Calculated properties

We ran hybrid DFT (HSE06) on the La-Au-In compound LaAuIn₅ (space group No. 123) and found that its mean atomic volume is 26 A^3/atom.

When the Sr-Cu-Sn compound SrCu₂Sn₂ (space group No. 12) is calculated with hybrid DFT (HSE06), the density of states within about 0.2 eV of the Fermi energy is 0.313 states/eV per atom.

When a Li_Zn center in cadmium zinc sulfide (Cd₂ZnS₃) (space group No. 44) (in the growth regime where the defect forms most readily) is calculated with r2SCAN with HSE06 band edges, the formation energy at the VBM for charge state +1 is 1.01 eV, the formation energy at the VBM for charge state 0 is 1.21 eV and the formation energy at the VBM for charge state -1 is 1.47 eV.

When the Hf-Ru-Ni compound Hf₅Ru₄Ni (space group No. 123) is calculated with DFT (r2SCAN), the mean atomic volume is 17 A^3/atom.